Simulation summary

Calculations on Eu_Si in a-Si0.4N0.4O0.2 (mean of the individual site values) with hybrid DFT (HSE06) (remark: this method failed its lab check in oxides; a learned potential made the glass) yield a (2-/-) double acceptor level above the valence band of 3.48 eV and a (2-/-) double acceptor level below the conduction band of 1.21 eV.
Calculations on monoclinic ordered Sn0.375Si0.375Ge0.25 (Cm, No. 8) with DFT (r2SCAN) yield a volume of 26.1 Å³ per atom.
Calculations on InAl4BAs6 (Cm) with PET-MAD-S 1.6 (machine-learned potential) (remark: without LO-TO splitting) yield a highest-frequency Γ mode without LO–TO splitting of 540 cm-1.
With HISS, we obtain for orthorhombic FeMnB2 (Amm2, No. 38) a v_L (polycrystal) of 7.485 km s⁻¹, a v_t (polycrystal) of 4.934 km s⁻¹ and a Debye temperature from elastic wave velocities of 781.8 K.
Calculations on ZnFeF5 (P21/c) with r2SCAN+U yield a Bader volume averaged over Zn sites of 9.2 Å^3, a Bader volume averaged over Fe sites of 7.2 Å^3 and a Bader volume averaged over F sites of 14.2 Å^3.
Calculations on LaAg2BiO2Se2 (P4mm) with DFT (r2SCAN) yield an electron polaron coupling constant α of 1.30, a polaron binding energy for electrons of 30 meV, an electron polaron effective mass of 0.26 mₑ, a hole Fröhlich coupling constant of 3.25, a polaron binding energy E_p (holes) of 77 meV and an average ħω_LO of 23 meV.
Calculations on LaZrPd4Al2 (P-6m2) with DFT (r2SCAN) yield a La 5d PDOS at E_F (states/eV/La atom) of 1.08, a La 4f PDOS at E_F (states/eV/La atom) of 0.093, a Zr 4d PDOS at E_F (states/eV/Zr atom) of 1.23, a Pd 4d PDOS at E_F (states/eV/Pd atom) of 0.20 and an Al 3p PDOS at E_F (states/eV/Al atom) of 0.76.
Calculations on tetragonal CuVTi (P4/nmm, No. 129) with DFT (r2SCAN) yield a largest site-resolved magnetic moment of 1.09 Bohr magnetons, a μ_0M_s of 0.00 T, an absolute value of the spin polarization at E_F of 0.00 % and an E(lowest non-FM order) − E(FM) of -16 meV per magnetic atom.
With r2SCAN+rVV10, we obtain for tetragonal ZnLaSbO (P4/nmm, No. 129) a shear modulus G of 29 GPa and a Young modulus of 76 GPa.
With BEEF-vdW, we obtain for tetragonal ZnAg5P (P4/mmm, No. 123) a density of states within about 0.4 eV of the Fermi energy of 0.318 states/eV per atom.
With hybrid DFT (HSE06), we obtain for 12R-CrNaCs2F6 a phonon mean free path at 50% cumulative lattice thermal conductivity at room temperature (BTE, HSE06) of 13.6 nm, a HSE06-BTE ratio of four-phonon to total scattering for heat-conducting modes at room temperature of 17.5 % and a κ_L enhancement of the isotopically pure crystal over natural abundance at room temperature in HSE06 of 0.08 %.
Calculations on LaRh6Sn4 (P-6m2) with DFT (r2SCAN) yield a volume of 18.4 Å³ per atom.
Calculations on a Ti3Pt/BAs(001) Schottky contact with r2SCAN with HSE06 band edges (remark: this method failed its lab check) yield a φ_Bn of 0.94 eV and a φ_Bp of 0.82 eV.
Calculations on β-mercury sulfide (under uniaxial strain of +0.5% in the [001] direction) with Stillinger-Weber (force field) yield a strain energy E_s of 0.098 meV per atom and a uniaxial normal stress (compression negative) of 0.251 GPa.
With DFT (r2SCAN), we obtain for cubic GaCo3 (Fm-3m, No. 225) a magnetization M of 1.25 μB/atom.
Calculations on Mg2Pd4CuSb (R-3m) with DFT (r2SCAN) yield a shear modulus G of 28.2 GPa, a Young modulus of 78.7 GPa, a ν of 0.40, a ρ of 8.75 g/cm^3, a hydrostatic bulk modulus of 126 GPa and a universal anisotropy index (5G_V/G_R + K_V/K_R − 6) of 11.
Calculations on monoclinic YSbO4 (P2_1/c, No. 14) with DFT (r2SCAN) yield an electron polaron coupling constant α of 1.99, a polaron binding energy for electrons of 132 meV, an electron polaron effective mass of 0.79 mₑ and an average ħω_LO of 65 meV.
Calculations on V_O in monoclinic palladium selenite (PdSeO3) (P2_1/m, No. 11) (4f site at (0.3, 0.54, 0.29)) with r2SCAN+rVV10 with HSE06 band edges yield a ZPL position for hole capture by a center of charge -1 of 2.36 eV, a relaxation energy for hole capture in charge state -1 of 0.22 eV, a mean phonon energy E_ph for capture of a hole by the -1 charge state of 55 meV, a lower bound to the Huang-Rhys S factor for hole capture at a centre in charge state -1 of 4.0, a classical hole capture barrier (q = -1) of 5.17 eV and a peak photon energy emitted if hole capture by the -1 charge state is radiative of 2.14 eV.
With DFT (r2SCAN), we obtain for tetragonal Ga2PtPdBa (I-4m2, No. 119) a ρλ along the worst axis of 19.0 ×10⁻¹⁶ Ω m².
With DFT (r2SCAN), we obtain for Ba6IrIn2 (P21/c) an elastic modulus c44 of 11.1 GPa, an elastic modulus c55 of 9.5 GPa, an elastic modulus c66 of 8.9 GPa, an elastic modulus c15 of -0.6 GPa, an elastic modulus c25 of -0.1 GPa and an elastic modulus c35 of 0.1 GPa.
With r2SCAN+U, we obtain for LaTiO3 (R-3c) an in-plane (ab) hole effective mass of 15 mₑ and an effective hole mass along the crystallographic c axis of 2.6 mₑ.
With DFT (r2SCAN), we obtain for orthorhombic InAuAg4 (Cmmm, No. 65) a ħω_p (intraband, unscreened) of 8.11 eV, a minimum Drude plasma frequency over polarization directions of 7.47 eV, a LSPR quality factor −ε′/ε″ (λ = 633 nm) of 2.5, a solar energy absorption of an opaque layer of 16 %, a luminous transmittance of a 10 nm thick film of 39 % and a hyperbolic window width of 0.00 eV.
Calculations on rhombohedral AlBiO3 (R3c, No. 161) with DD-r2SCANH with spin-orbit coupling yield an E_g^dir − E_g (DD-r2SCANH) of 0.02 eV.
With r2SCAN with spin–orbit coupling, we obtain for monoclinic VCrNaSe4 (Pm, No. 6) a total spin magnetisation (μ₀M_spin) of 0.29 T.
With r2SCAN+U, we obtain for orthorhombic VLa3O6 (Cmc2_1, No. 36) a bulk-to-shear modulus ratio of 2.67, a longitudinal wave velocity of 5.55 km s⁻¹, a shear sound velocity of 2.77 km s⁻¹, a mean sound speed of 3.11 km s⁻¹, a Θ_D of 367 K and a κ_min of 0.97 W m-1 K-1.
With DFT (r2SCAN), we obtain for trigonal Ir2Ni (P-3m1, No. 164) a R(450 nm) of 71 %, a R(550 nm) of 72 %, a R(633 nm) of 76 % and a R(650 nm) of 77 %.
Calculations on p-type conduction in monoclinic Al2SrBa2As4 (C2/m, No. 12) with r2SCAN with spin–orbit coupling (remark: The undoped crystal's own electrons and holes change the coefficient by 10 μV/K or more up to 10¹⁸ per cm³ at 600 K and up to 10¹⁹ at 900 K, and the second set's often at heavier doping and lower temperature too. Those values, of which some even have their sign reversed, hang on the gap, and on giving electrons and holes the same relaxation time. r2SCAN usually makes a gap too narrow. HSE06 gives these bands a gap of 0.76 eV) yield a 900 K Seebeck coefficient when doped to 1e+18 carriers per cubic centimeter of -96 μV K⁻¹, a 900 K Seebeck coefficient when doped to 1e+19 carriers per cubic centimeter of 267 μV K⁻¹, a 900 K Seebeck coefficient when doped to 1e+20 carriers per cubic centimeter of 278 μV K⁻¹ and a 900 K Seebeck coefficient when doped to 1e+21 carriers per cubic centimeter of 106 μV K⁻¹.
Calculations on rhombohedral Cu4AgCo2Ru (R-3m, No. 166) with DFT (r2SCAN) yield a density of states within about 0.2 eV of the Fermi energy of 0.789 states/eV per atom, a spin polarisation in the vicinity of the Fermi level of -65.66 % and a maximum spin magnetic moment on a single atom of 1.912 Bohr magnetons.
Calculations on triclinic C15H12CoN6O3 (P-1, No. 2) with r2SCAN+rVV10 yield an E_hull of 384 meV per atom, an atomisation energy per atom of 5.02 eV/atom and a ρ of 1.59 g/cm^3.
Calculations on tetragonal Zr2Rh (I4/mcm, No. 140) with hybrid DFT (HSE06) yield a lowest zone-center optical phonon frequency (negative if imaginary) of 98.43 cm-1.
Calculations on cubic Co4NbTa3Si4 (P-43m, No. 215) with hybrid DFT (HSE06) yield a ρ of 9.447 g/cm^3, an average nearest-neighbour interatomic distance of 2.411 angstrom, a cell parameter a of 5.571 angstrom, an avg. distance from Nb to its 4 NNs of 2.409 angstrom and an avg. distance from Ta to its 4 NNs of 2.414 angstrom.
Calculations on CaPd2Al10 (Cmcm) with DFT (r2SCAN) yield an abs. cross section per particle volume (small sphere in water, 400–700 nm) of 9.3 μm²/μm³ and an abs. cross section per particle volume (small sphere in water, 700–1350 nm) of 2.8 μm²/μm³.